First-principles data

formula & symmetry & system & functional & remark & result \\
\hline
TiZr$_{12}$Mg$_{3}$ & P4/mmm, No. 123 & - & r2SCAN meta-GGA & - & unscreened Drude plasma frequency ħω_p 2.50 eV; smallest principal Drude plasma energy ħω_p 2.12 eV; lowest plasmon frequency 15.88 eV; −ε$_{1}$/ε$_{2}$ at 633 nm 0.28; solar absorptance of an opaque sample 37 %; visible transmittance T$_{vis}$ at a film thickness of 10 nm 23 % \\
Na$_{2}$KSb & Fm$\bar{3}$m, No. 225 & (110) surface, 8.2 Å slab & r2SCAN meta-GGA & - & surface IP 3.41 eV \\
Pb3Ge5 & Pmm2 & - & SCAN & - & density of states within about 0.2 eV of the Fermi energy 0.151 states/eV per atom \\
Ti2Al2WRu3 & P4mm & - & r2SCAN meta-GGA & - & E$_{form}$ -0.55 eV per atom \\
alpha-lead(II) orthovanadate & - & - & r2SCAN meta-GGA & - & mean net atomic charge of Pb from Bader analysis 1.48 e; mean net atomic charge of V from Bader analysis 2.23 e; mean net atomic charge of O from Bader analysis -1.11 e \\
PtS$_{2}$(0001) (P$\bar{3}$m1)/GaAsO$_{4}$(0001) (P3$_{1}$21) heterojunction & - & - & r²SCAN+rVV10 with HSE06 band edges & - & band offset VBM(PtS$_{2}$) − VBM(GaAsO$_{4}$) 2.42 eV; band offset CBM(PtS$_{2}$) − CBM(GaAsO$_{4}$) -1.69 eV \\
InScO$_{3}$ & R$\bar{3}$, No. 148 & V$_{O}$ center & r²SCAN with HSE06 band edges & further charges may be stable & emission FWHM at 300 K for hole capture in charge state +1 0.61 eV \\
elemental silicon & - & Ge$_{Si}$–Cr$_{i}$ & HSE06 hybrid DFT & - & association energy (E$_{F}$ at the VBM, positive means attraction) -0.01 eV; association energy (E$_{F}$ at midgap, positive means attraction) -0.01 eV; association energy (E$_{F}$ at the CBM, positive means attraction) -0.01 eV; association energy (neutral pair from neutral constituents, positive means attraction) -0.02 eV \\
Cu$_{3}$BiS$_{3}$ & P2$_{1}$2$_{1}$2$_{1}$, No. 19 & S$_{i}$ center, at the chemical potential limit most favorable to the defect & r²SCAN with HSE06 band edges & further charges may be stable & E$_{form}$ at the VBM (q = 0) 1.66 eV; E$_{form}$ at the VBM (q = -2) 4.28 eV \\
MgCr$_{2}$Sb$_{2}$P$_{4}$O$_{16}$ & P$\bar{1}$, No. 2 & - & r²SCAN+U & - & absolute value of the spin moment μ$_{S}$ at the Cr site (SOC included) 3.08 μ_B; net μ$_{spin}$ (SOC) 8.00 μB per formula unit \\
B-type gadolinium(III) oxide & - & (010) surface, Gd$_{2}$O$_{3}$ termination above Gd$_{2}$O$_{3}$, from the bulk band edges & r2SCAN meta-GGA & - & surface IP 4.71 eV \\
NiAl(110) on MgF2(110) (rutile structure) & - & - & r²SCAN+rVV10 & - & metal–substrate distance 2.12 angstrom \\